First-principles data

formula; space group; functional; remark; result
Tl4CeTe4; C2/m; r²SCAN+rVV10; -; enthalpy of formation -0.69 eV atom⁻¹
MgIn2S4; Fd-3m; r²SCAN+rVV10; -; "maximum acousto-optic figure of merit M_2 for longitudinal waves 1.10 10⁻¹⁵ s³/kg; maximum Brillouin figure of merit n⁷p²/(ρv) 5.3 10⁻⁹ m² s/kg; pressure coefficient of the mean refractive index -1.32 10⁻³ per GPa; max. stress optical coefficient (SOC) 9.74 per TPa"
In3AlAs3Sb; Pmm2, No. 25; optB88-vdW; doubtful: it includes the strain energy of another functional's geometry; enthalpy of formation -0.23 eV atom⁻¹
ErCu2Ge2; I4/mmm; DFT-r2SCAN; -; "Ge quadrupolar coupling magnitude 25.1 MHz; highest-frequency Ge NQR line 4.18 MHz"